Calculated properties

crystal & symmetry & case & method & result \\
\hline
Cu1 Gd1 Ge24 H1 P5 Si32 & P1, No. 1 & element: Gd & a learned potential, harmonic, on a structure that the potential relaxed and DFT didn't & MLIP ratio of the top to the bottom of the first phonon gap (1 if gapless) 1.09; MLIP zero-point energy E$_{ZPE}$ 53.4 meV atom⁻¹; vibrational entropy at 298 K by a learned potential 1536 J/(mol K); average vibrational frequency of Gd from a machine-learning potential 96 cm⁻¹; one-dimensional root-mean-square displacement of gadolinium at 298 K (MLIP) 0.100 Å \\
MgPdO3 & R3c & - & r2SCAN meta-GGA & heat capacity C$_{v}$ at 50 K 5.5 J/(mol K); heat capacity C$_{v}$ at 100 K 25.0 J/(mol K); heat capacity C$_{v}$ at 200 K 66.0 J/(mol K); heat capacity C$_{v}$ at 298 K 90.0 J/(mol K); heat capacity C$_{v}$ at 600 K 114.0 J/(mol K); heat capacity C$_{v}$ at 1000 K 120.5 J/(mol K) \\